r²SCAN gives R-diniobium pentoxide a highest mode slope of 5.8 cm-1/GPa, a highest mode Gruneisen parameter of 1.10, a least Gruneisen parameter of modes from 50 cm-1 of -5.1 and a bulk modulus of 155 GPa.
r²SCAN gives pyrite platinum diphosphide a highest mode slope of 3.2 cm-1/GPa, a highest mode Gruneisen parameter of 1.20, a least Gruneisen parameter of modes from 50 cm-1 of 0.76 and a bulk modulus of 192 GPa.